Calculated properties

## tetragonal Cu2BaS2
r2SCAN + SOC results
remark: The undoped crystal's own electrons and holes change the coefficient by 10 μV/K or more up to 10¹⁸ per cm³ at 600 K and up to 10¹⁹ at 900 K, and the second set's often at heavier doping and lower temperature too. Those values, of which some even have their sign reversed, hang on the gap, and on giving electrons and holes the same relaxation time. r2SCAN usually makes a gap too narrow. HSE06 gives these bands a gap of 1.45 eV
ni(600 K): 1.2e+17 cm^-3
ni(900 K): 2.5e+18 cm^-3

## Co5Hf4Mg [P4/mmm, tetragonal]
DFT (r2SCAN) results
optical reflectivity at a wavelength of 589 nm: 45.16 %

## Bi2Y6Sb3Te [C2/m, monoclinic]
r2SCAN+rVV10 results
Vzz(Bi): 1.57 ×10²¹ V/m²
asymmetry parameter of the electric field gradient at Bi: 0.19
modulus of the bismuth nuclear quadrupole coupling e²Qq/h: 16.1 MHz
highest pure quadrupole resonance frequency of bismuth: 2.67 MHz
Vzz(Te): -1.70 ×10²¹ V/m²
asymmetry parameter of the electric field gradient at Te: 0.63

## LaYCo4P4 [P4/mmm]
DFT (r2SCAN) results
elastic constant C11: 289 GPa
elastic constant C12: 57.9 GPa
elastic constant C13: 94.5 GPa
elastic constant C33: 157 GPa
elastic constant C44: 94.4 GPa
elastic constant C66: 94.7 GPa

## high-temperature BaSiO3, K on the Ba site (K_{Ba})
r2SCAN with HSE06 band edges results
remark: further charges may be stable
unpaired electron count at charge 0: 1
unpaired electron count at charge -1: 0.00

## CeAg2N2 [P-3m1, trigonal], -2.4% (0001) biaxial strain
optB88-vdW results
density of states N(E) averaged over approximately EF ± 0.2 eV: 0.292 states/eV per atom

## IrMoP [Pnma, orthorhombic]
DFT (r2SCAN) results
DOS at EF: 0.19 per eV per atom

## Pt2Rh5Cr [I4/mmm, tetragonal]
DFT (r2SCAN) results
Vzz(Cr): -1.16 ×10²¹ V/m²
asymmetry parameter of the electric field gradient at Cr: 0.00
modulus of the chromium nuclear quadrupole coupling e²Qq/h: 4.20 MHz
highest pure quadrupole resonance frequency of chromium: 2.10 MHz

## La2Co3Ru [C2/m]
DFT (r2SCAN) results
maximum local magnetic moment: 1.70 μB
saturation magnetization: 0.00 T
magnitude of the spin polarization at the Fermi level: 0.00 %

## LuAsS2 [Cm, monoclinic]
DFT (r2SCAN) results
frequency of the lowest Γ-point optical mode (negative values denote imaginary frequencies): 60.49 cm⁻¹
direction-averaged optical dielectric constant: 6.442
long-wavelength refractive index n∞ averaged over polarisation directions: 2.538

## ZrAg2CaF8 [I-4, tetragonal]
DFT (r2SCAN) results
hole effective mass mh* in the (001) plane: 6.5 m0
mh* along c: 20 m0

## a-GeTeS (atomic ratio Ge:Te:S = 19:43:38)
r2SCAN+rVV10 results
remark: a learned potential made the glass; the alloy has partly unmixed
total static dielectric constant: 17.9

## ScFeTlCl6 [C2, monoclinic]
r2SCAN+U+rVV10 results
mean Bader atomic volume of thallium: 32.7 Å^3
mean Bader atomic volume of iron: 10.9 Å^3
mean Bader atomic volume of scandium: 9.6 Å^3
mean Bader atomic volume of chlorine: 31.4 Å^3

## AlZn2Cu [Pmmn, orthorhombic], (100) slab, 6.4 Å thick film
MACE-MPA-0 (machine-learned potential) results
specific surface energy: 0.63 J/m²

## PtCd2Na3O6 [C2/m, monoclinic]
DFT (r2SCAN) results
magnetization M: 0.08 μB/atom

## MgPtIn [I4mm]
SevenNet-l3i5 (machine-learned potential) results
bulk elastic modulus: 97 GPa